Crystal	Symmetry	Functional	Result
thorium titanate (ThTi2O6)	C2/c	r²SCAN	rms vibrational amplitude of Th in the a direction at 298 K 0.062 Å; rms displacement of Th along the b axis at 298 K 0.070 Å; u_rms of Th along c at 298 K 0.065 Å; rms vibrational amplitude of Ti in the a direction at 298 K 0.072 Å; rms displacement of Ti along the b axis at 298 K 0.067 Å; u_rms of Ti along c at 298 K 0.064 Å
ordered Mg0.5Zn0.5O	Pna2_1	r²SCAN	rms vibrational amplitude of O in the a direction at 298 K 0.079 Å; rms displacement of O along the b axis at 298 K 0.079 Å; u_rms of O along c at 298 K 0.084 Å
CuCrHfS4	Cm	r²SCAN	rms vibrational amplitude of Hf in the a direction at 298 K 0.102 Å; rms displacement of Hf along the b axis at 298 K 0.076 Å; u_rms of Hf along c at 298 K 0.090 Å; rms vibrational amplitude of S in the a direction at 298 K 0.086 Å; rms displacement of S along the b axis at 298 K 0.081 Å; u_rms of S along c at 298 K 0.086 Å
chalcopyrite BeSiAs2	-	r²SCAN	u_rms of Be along c at 298 K 0.091 Å; √⟨u_⊥c²⟩ of Be at 298 K 0.090 Å; u_rms of Si along c at 298 K 0.076 Å; √⟨u_⊥c²⟩ of Si at 298 K 0.076 Å; u_rms of As along c at 298 K 0.075 Å; √⟨u_⊥c²⟩ of As at 298 K 0.075 Å
KSnPS4	P2_1/c	r²SCAN	rms vibrational amplitude of P in the a direction at 298 K 0.139 Å; rms displacement of P along the b axis at 298 K 0.127 Å; u_rms of P along c at 298 K 0.150 Å; rms vibrational amplitude of S in the a direction at 298 K 0.169 Å; rms displacement of S along the b axis at 298 K 0.159 Å; u_rms of S along c at 298 K 0.172 Å
LiInSi2O6 clinopyroxene	-	r²SCAN	rms vibrational amplitude of Li in the a direction at 298 K 0.132 Å; rms displacement of Li along the b axis at 298 K 0.123 Å; u_rms of Li along c at 298 K 0.099 Å; rms vibrational amplitude of In in the a direction at 298 K 0.070 Å; rms displacement of In along the b axis at 298 K 0.071 Å; u_rms of In along c at 298 K 0.061 Å
manganese silicon nitride (MnSiN2)	Pna2_1	r²SCAN	rms vibrational amplitude of N in the a direction at 298 K 0.066 Å; rms displacement of N along the b axis at 298 K 0.064 Å; u_rms of N along c at 298 K 0.066 Å
1T-TaSe2	P-3m1	r2SCAN+rVV10	u_rms of Ta along c at 298 K 0.088 Å; √⟨u_⊥c²⟩ of Ta at 298 K 0.077 Å; u_rms of Se along c at 298 K 0.084 Å; √⟨u_⊥c²⟩ of Se at 298 K 0.075 Å